[r²SCAN with spin–orbit coupling] WZnO4 (#13), p-type conduction: (S²σ/τ)_max at T = 300 K = 28 ×10¹⁰ W/(m K² s), (S²σ/τ)_max at T = 600 K = 41 ×10¹⁰ W/(m K² s), (S²σ/τ)_max at T = 900 K = 44 ×10¹⁰ W/(m K² s)
[DFT-r2SCAN] AlK3O3 (#12): E_form = -2.17 eV/atom